Simulation summary

* Am6ZnSi2S14 [P3, No. 143]: r2SCAN meta-GGA mean Bader charge (Zn) 0.97 e, mean Bader charge (Am) 1.79 e, mean Bader charge (Si) 2.72 e, mean Bader charge (S) -1.22 e
* CAs2O5 [P1, No. 1]: r2SCAN+rVV10 mean Bader charge (C) 2.35 e, mean Bader charge (As) 1.86 e, mean Bader charge (O) -1.21 e
* Sn3InNi4Y2 [P-4m2, No. 115]: r2SCAN meta-GGA mean Bader charge (Y) 1.74 e, mean Bader charge (Ni) -0.68 e, mean Bader charge (In) 0.02 e, mean Bader charge (Sn) -0.26 e
* AgZn3F8 [Cm]: r2SCAN meta-GGA mean Bader charge (Ag) 1.28 e, mean Bader charge (Zn) 1.53 e, mean Bader charge (F) -0.73 e
* Ti3Te [P2_1/m, No. 11]: r2SCAN meta-GGA mean Bader charge (Ti) 0.48 e, mean Bader charge (Te) -1.44 e
* SnAl2Ni8 [C2/m, No. 12]: r2SCAN meta-GGA mean Bader charge (Ni) -0.55 e, mean Bader charge (Al) 1.96 e, mean Bader charge (Sn) 0.51 e
* BaLaCuTe3 [Cmcm]: r2SCAN+rVV10 mean Bader charge (Ba) 1.42 e, mean Bader charge (La) 1.72 e, mean Bader charge (Cu) 0.15 e, mean Bader charge (Te) -1.10 e
* C2H6N2O [P2_1/c, No. 14]: r2SCAN+rVV10 mean Bader charge (C) 1.19 e, mean Bader charge (H) 0.25 e, mean Bader charge (O) -1.30 e, mean Bader charge (N) -1.30 e
* YPTeS3 [P-1, No. 2]: r2SCAN+rVV10 mean Bader charge (Y) 2.00 e, mean Bader charge (P) 0.98 e, mean Bader charge (Te) -0.22 e, mean Bader charge (S) -0.92 e
* Pd3LaB [P4mm, No. 99]: r2SCAN meta-GGA mean Bader charge (La) 1.62 e, mean Bader charge (Pd) -0.52 e, mean Bader charge (B) -0.06 e
* VRhPd [I4mm]: r2SCAN meta-GGA mean Bader charge (V) 1.14 e, mean Bader charge (Rh) -0.60 e, mean Bader charge (Pd) -0.54 e
* GaZnPdRh [F-43m, No. 216]: r2SCAN meta-GGA mean Bader charge (Rh) -0.61 e, mean Bader charge (Pd) -0.51 e, mean Bader charge (Zn) 0.51 e, mean Bader charge (Ga) 0.61 e
* AgY2Ge3 [Fmmm, No. 69]: r2SCAN meta-GGA mean Bader charge (Y) 1.66 e, mean Bader charge (Ag) -0.79 e, mean Bader charge (Ge) -0.84 e
* Ba2S3 [I4_1md, No. 109]: r2SCAN+rVV10 mean Bader charge (Ba) 1.46 e, mean Bader charge (S) -0.97 e
* C18H14Br4N2O6 [P-1]: r2SCAN+rVV10 mean Bader charge (C) 0.31 e, mean Bader charge (H) 0.34 e, mean Bader charge (O) -1.26 e, mean Bader charge (N) -1.38 e, mean Bader charge (Br) -0.01 e
* Ni3Si [Pmmn]: r2SCAN meta-GGA mean Bader charge (Ni) -0.14 e, mean Bader charge (Si) 0.42 e
* CuPtLa [P-6m2, No. 187]: r2SCAN meta-GGA mean Bader charge (La) 1.62 e, mean Bader charge (Pt) -1.35 e, mean Bader charge (Cu) -0.28 e
* C6H10ClN3 [C2/c, No. 15]: r2SCAN+rVV10 mean Bader charge (C) 0.45 e, mean Bader charge (H) 0.20 e, mean Bader charge (N) -1.32 e, mean Bader charge (Cl) -0.77 e
* Zn3CuSc2 [Pmm2, No. 25]: r2SCAN meta-GGA mean Bader charge (Sc) 1.54 e, mean Bader charge (Cu) -0.90 e, mean Bader charge (Zn) -0.73 e
* NiFr2H4 [P4_2/mnm, No. 136]: r2SCAN meta-GGA mean Bader charge (Fr) 0.80 e, mean Bader charge (Ni) 0.20 e, mean Bader charge (H) -0.45 e
* Sc2O2Te [P6_3/mmc, No. 194]: r2SCAN meta-GGA mean Bader charge (Sc) 1.95 e, mean Bader charge (O) -1.39 e, mean Bader charge (Te) -1.13 e
* Zn2YbLa [Fm-3m, No. 225]: r2SCAN meta-GGA mean Bader charge (La) 1.15 e, mean Bader charge (Yb) 1.21 e, mean Bader charge (Zn) -1.18 e
* Pt3Ni [Pmmm, No. 47]: r2SCAN meta-GGA mean Bader charge (Ni) 0.49 e, mean Bader charge (Pt) -0.16 e
* ZnRu4P2 [Pnma, No. 62]: r2SCAN meta-GGA mean Bader charge (Ru) -0.03 e, mean Bader charge (Zn) 0.46 e, mean Bader charge (P) -0.16 e